Calculated properties

Within HSE, Sb at the Zr position in HZO (HfZrO$_4$) (P2$_1$, No. 4) is found to have a transition level above valence band (+1/-1) of 3.21 eV and a transition level below conduction band (+1/-1) of 2.52 eV. C at the O position neighboring P at the Si position in quartz (silicon dioxide) (P3$_2$21, No. 154) was studied in HSE (remark: C_O–P_Si(-1) is lower with its parts further apart), where its transition level above valence band (0/-1) equals 5.06 eV. N on S's site in chalcopyrite AgAlS2 (I-42d) was studied in r2SCAN with HSE06 band edges (remark: further charges may be stable), where its transition level above valence band (0/-1) equals 0.95 eV and its transition level below conduction band (0/-1) equals 2.20 eV. Within HSE, the Ge self-interstitial in alpha-quartz germania (remark: further charges may be stable) is found to have a transition level above valence band (+4/+2) of 1.40 eV, a transition level below conduction band (+4/+2) of 4.19 eV, a transition level above valence band (+2/0) of 3.87 eV and a transition level below conduction band (+2/0) of 1.72 eV. The Ge self-interstitial in magnesium germanium nitride (MgGeN$_2$) (I$\bar{4}$2d, No. 122) was studied in r2SCAN with HSE06 band edges (remark: further charges may be stable), where its transition level above valence band (+2/+1) equals 2.69 eV and its transition level below conduction band (+2/+1) equals 1.27 eV. Antisite F on the S sublattice in tetragonal yttrium sulfide fluoride was studied in r2SCAN with HSE06 band edges, where its transition level above valence band (+1/0) equals 2.26 eV and its transition level below conduction band (+1/0) equals 0.02 eV. Mn at the Zn position in zinc tantalate (ZnTa$_2$O$_6$) (Pbcn, No. 60) was studied in r2SCAN with HSE06 band edges, where its transition level above valence band (+3/+2) equals 0.63 eV, its transition level below conduction band (+3/+2) equals 4.02 eV, its transition level above valence band (+2/+1) equals 2.18 eV, its transition level below conduction band (+2/+1) equals 2.47 eV, its transition level above valence band (+1/0) equals 2.53 eV and its transition level below conduction band (+1/0) equals 2.12 eV. Within HSE, La on Ca's site in BaCa(CO3)2 (P21/m) (remark: further charges may be stable) is found to have a transition level above valence band (+1/-1) of 4.98 eV, a transition level below conduction band (+1/-1) of 1.74 eV, a transition level above valence band (-1/-3) of 5.97 eV and a transition level below conduction band (-1/-3) of 0.75 eV. Within r2SCAN with HSE06 band edges, the Ti self-interstitial in In$_2$O$_7$Ti$_2$ (C2/m, No. 12) is found to have a transition level above valence band (+1/0) of 4.12 eV and a transition level below conduction band (+1/0) of 0.74 eV. Within r2SCAN+rVV10 with HSE06 band edges, a missing Se atom in Cd$_4$Se$_3$Te (Pmm2, No. 25) (Wyckoff site 2g, x = 0, y = 0.26, z = 0.78) (remark: further charges may be stable) is found to have a transition level above valence band (+2/0) of 0.78 eV and a transition level below conduction band (+2/0) of 0.50 eV. Within r2SCAN+rVV10 with HSE06 band edges, H in an interstitial position in chalcopyrite-ordered AsGa$_2$Sb is found to have a transition level above valence band (+1/-1) of 0.50 eV and a transition level below conduction band (+1/-1) of 0.57 eV. Within HSE, H in an interstitial position in AsOYZn (P4/nmm, No. 129) is found to have a transition level above valence band (+1/-1) of 0.56 eV and a transition level below conduction band (+1/-1) of 1.23 eV. Al at the Be position in BeTe$_2$Zn (Pmn2$_1$, No. 31) was studied in DD-RSH-CAM, where its transition level above valence band (+1/-1) equals 2.42 eV and its transition level below conduction band (+1/-1) equals 0.46 eV. Within r2SCAN with HSE06 band edges, H in an interstitial position in AgInS$_4$Zn$_2$ (I$\bar{4}$2m, No. 121) is found to have a transition level above valence band (+1/-1) of 1.87 eV and a transition level below conduction band (+1/-1) of 0.31 eV. Within HSE, Al on Be's site in Be2Si2As3P (C2) is found to have a transition level above valence band (+1/0) of 1.55 eV and a transition level below conduction band (+1/0) of 0.05 eV. Within r2SCAN+rVV10 with HSE06 band edges, K on Ba's site in Ba2SeS (R-3m) (remark: further charges may be stable) is found to have a transition level above valence band (0/-1) of 0.44 eV and a transition level below conduction band (0/-1) of 2.46 eV. Within r2SCAN with HSE06 band edges, interstitial O in Li7TaO6 (R3) is found to have a transition level above valence band (+2/+1) of 0.78 eV, a transition level below conduction band (+2/+1) of 5.32 eV, a transition level above valence band (+1/0) of 0.98 eV, a transition level below conduction band (+1/0) of 5.12 eV, a transition level above valence band (0/-1) of 3.16 eV and a transition level below conduction band (0/-1) of 2.94 eV. Si vacancy in Ge7Si9 (Pm) (site 1a at 0.13 0 0.12) was studied in r2SCAN with HSE06 band edges, where its transition level above valence band (-1/-2) equals 0.78 eV and its transition level below conduction band (-1/-2) equals 0.21 eV. Within r2SCAN with HSE06 band edges, antisite Hf on the Ba sublattice in BaHfN$_2$ (P4/nmm, No. 129) (remark: further charges may be stable) is found to have a transition level above valence band (+2/+1) of 2.00 eV. A missing S atom in PSSe$_3$Y (P$\bar{1}$, No. 2) was studied in r2SCAN+rVV10 with HSE06 band edges (remark: further charges may be stable), where its transition level above valence band (+1/0) equals 0.78 eV and its transition level below conduction band (+1/0) equals 1.37 eV. Within HSE, a missing B atom in B$_6$CaHfO$_{18}$Sr$_6$ (R$\bar{3}$, No. 148) is found to have a transition level above valence band (-1/-3) of 3.19 eV and a transition level below conduction band (-1/-3) of 3.28 eV. C at the O position in monosodium phosphoramidate (NaPO$_3$NH$_3$) (P6$_3$, No. 173) was studied in r2SCAN with HSE06 band edges, where its transition level above valence band (+1/0) equals 2.36 eV, its transition level below conduction band (+1/0) equals 4.71 eV, its transition level above valence band (0/-1) equals 5.25 eV, its transition level below conduction band (0/-1) equals 1.82 eV, its transition level above valence band (-1/-2) equals 5.61 eV and its transition level below conduction band (-1/-2) equals 1.45 eV. Within r²SCAN, F at the O position neighboring N in an interstitial position in monoclinic hafnia (remark: F_O–N_i(-2) can rearrange into a lower defect; F_O–N_i can rearrange into a lower defect) is found to have a transition level above valence band (0/-2) of 2.48 eV. Al at the Ge position in CdCu$_2$GeS$_2$Se$_2$ (Fmm2, No. 42) was studied in r2SCAN with HSE06 band edges, where its transition level above valence band (0/-1) equals 0.05 eV and its transition level below conduction band (0/-1) equals 1.17 eV.